DFT results

Ga5RuO4 (gallium ruthenium oxide) (space group P2_1/m, monoclinic)
functional: r2SCAN
theoretical density: 7.14 g/cm³
formation energy ΔEcp relative to the most competing phases: 93 meV per atom
E_coh: 4.62 eV/atom
total density of states (TDOS) at EF: 0.07 per eV per atom

LaCeLuPN5 (space group Fmmm)
functional: HSE06
calculated lowest direct bandgap: 1.99 eV
calculated Eg^SOC: 1.79 eV

rhombohedral perovskite CuLaO3
functional: HSEsol
calculated band gap Eg: 1.74 eV

La4N2Te2S (space group C2/m)
functional: r2SCAN + spin-orbit coupling
remark: The undoped crystal's own electrons and holes change the coefficient by 10 μV/K or more up to 10¹⁹ per cm³ at 900 K, and the second set's often at heavier doping and lower temperature too. Those values hang on the gap, and on giving electrons and holes the same relaxation time. r2SCAN usually makes a gap too narrow. HSE06 gives these bands a gap of 1.10 eV
ni at 600 K: 5.1e+16 cm^-3
ni at 900 K: 1.3e+18 cm^-3

Mn5PdS8 (manganese palladium sulfide) (space group C2/m, monoclinic)
functional: r2SCAN
remark: the magnetic order is undecided
largest atomic magnetic moment: 3.91 μ_B
μ_0M_s: 0.00 T
abs(P(EF)): 0.00 %
lowest energy among non-FM spin configurations, referenced to FM: -45 meV per magnetic atom

CaRh2O4 (space group Fd-3m)
functional: r2SCAN
phonon cutoff frequency: 624 1/cm
average phonon frequency ⟨ω⟩: 373 1/cm
ΘD from the first moment of the phonon DOS: 716 K
widest phononic band gap: 44 1/cm
E_ZPE: 69.5 meV per atom
specific heat cv at 298 K: 0.423 J g⁻¹ K⁻¹

Y6TeO12 (space group R-3, rhombohedral), Sb atom occupying a Te lattice site
functional: r2SCAN with HSE06 band edges
remark: further charges may be stable
N_unpaired (q = 0): 1
N_unpaired (q = -1): 0.00

NbV3Cr4 (space group P4/mmm)
functional: r2SCAN
spectral reflectance R(λ) at 450 nm: 59 %
spectral reflectance R(λ) at 550 nm: 55 %
spectral reflectance R(λ) at 633 nm: 51 %
spectral reflectance R(λ) at 650 nm: 51 %

HoLaH2I4 (space group P-6m2, hexagonal)
functional: r2SCAN+rVV10
electron effective mass m*: 2.20 m_e

Hg2AgBS4(1 0 1) (space group I-42m, tetragonal)
functional: r2SCAN
surface energy σ: 0.30 J/m^2

TlGdMo2O8 (thallium gadolinium molybdenum oxide) (space group P-3m1, trigonal)
functional: r2SCAN shifted to the HSE06 gap
photon energy hν at the 1 per micron onset of direct absorption: 5.10 eV
calculated absorption onset energy minus bandgap: 0.11 eV
photon energy hν at the 10 per micron onset of direct absorption: 5.43 eV
direct-transition absorption coefficient α(589 nm): 0.00 per μm
ideal solar cell efficiency for a 0.5 μm thick absorber with direct absorption only: 0.0 %

AlTa4C3 MAX phase
functional: r2SCAN+D4
elastic stiffness coefficient c33: 398 GPa
elastic stiffness coefficient c44: 186 GPa
elastic stiffness coefficient c66: 152 GPa

Rb3LaCl6 (space group R-3)
functional: HISS
calculated band gap Eg: 7.17 eV

K2LiAlH6 (potassium lithium aluminum hydride) (space group R-3m, rhombohedral), Al antisite on the Li site, in equilibrium with the phases into which the crystal would decompose
functional: r2SCAN with HSE06 band edges
remark: further charges may be stable
defect formation energy ΔHD,q (q = +2, EF = EV): -2.77 eV
defect formation energy ΔHD,q (q = +1, EF = EV): 0.09 eV
defect formation energy ΔHD,q (q = 0, EF = EV): 2.65 eV

calcium metatantalate (space group P-31m, trigonal)
functional: PBEsol
E_form: -3.07 eV/atom

chalcopyrite CuGaTe2 (space group I-42d), Ga vacancy
functional: r2SCAN+rVV10 with HSE06 band edges
remark: further charges may be stable
(0/−1) acceptor level above the valence band: 0.03 eV
(−1/−2) double acceptor level above the valence band: 0.31 eV
(−1/−2) double acceptor level below the conduction band: 1.08 eV
(−2/−3) triple acceptor level above the valence band: 0.63 eV
(−2/−3) triple acceptor level below the conduction band: 0.77 eV